DFT results

Zr4VC3N2 (R-3m) / SG4 / cell volume V (hexagonal axes): 346.1 Å³ / number of atoms in the cell: 30
TiSi3O8 (C2) / PBE / volume of the unit cell (24 atoms): 421.7 Å³
TaRhZn (P6_3/mmc) / r2SCAN / unit-cell volume: 88.80 Å³ / number of atoms in the cell: 6
WCuAl (Imma) / r2SCAN / unit cell volume: 160.0 Å³ / number of formula units Z: 4
ZrMoSi2 (Pmc21) / r2SCAN / unit-cell volume: 126.3 Å³ / number of formula units Z: 2 / volume per atom: 15.79 Å³
Cu2Au (Pnma) / r2SCAN / cell volume: 163.0 Å³ / number of atoms in the cell: 12
Ga2AlAs3 (P3m1) / r2SCAN+rVV10 / volume of the conventional unit cell: 135.7 Å³ / number of formula units Z: 1
Cs2Rb2Cd4Sb3As (I4mm) / MACE-MPA-0 (machine-learned potential) / unit cell volume (24 atoms): 870.8 Å³ / volume per atom: 36.28 Å³
Sr2PaSe4 (Pbam) / r2SCAN+rVV10 / cell volume (Z = 2): 424.9 Å³ / volume per atom: 30.35 Å³
Sn3Pb5 (P-43m) / revTPSS / unit cell volume: 314.1 Å³ / number of atoms in the cell: 8
Zr2Co2Sn (P4/mbm) / PBEsol / volume of the conventional unit cell: 163.8 Å³ / number of formula units Z: 2 / volume per atom: 16.38 Å³
Zn4SSe3 (Pm) / SevenNet-0 (machine-learned potential) / unit cell volume (8 atoms): 182.3 Å³
ScTiN2 (P-3m1) / PET-OMat-S (machine-learned potential) / volume of the unit cell (Z = 3): 125.8 Å³
AuAg (P6_3/mmc) / PBEsol / cell volume: 80.22 Å³ / number of formula units Z: 2
B2 PdAl (Pm-3m) / MACE-MPA-0 (machine-learned potential) / conventional cell volume: 28.71 Å³ / number of atoms in the cell: 2
CsKCdO2 (C2/m) / MACE-MPA-0 (machine-learned potential) / conventional cell volume: 460.5 Å³ / number of atoms in the cell: 20 / volume per atom: 23.03 Å³